YHfAu4 (P4/mmm) by r2SCAN -> color coordinate L* 76, redness (a*) 0.00, b* coordinate in CIELAB colour space 3, CIELAB chroma C* 3
Ag4SnP10 (R3m) by r2SCAN -> color coordinate L* 69, redness (a*) -3, b* coordinate in CIELAB colour space 1, CIELAB chroma C* 3
VFe4Pd (F-43m) by r2SCAN -> color coordinate L* 81, redness (a*) 0.00, b* coordinate in CIELAB colour space 1, CIELAB chroma C* 1
TiVMo4 (P4/mmm) by r2SCAN -> color coordinate L* 82, redness (a*) -2, b* coordinate in CIELAB colour space 2, CIELAB chroma C* 3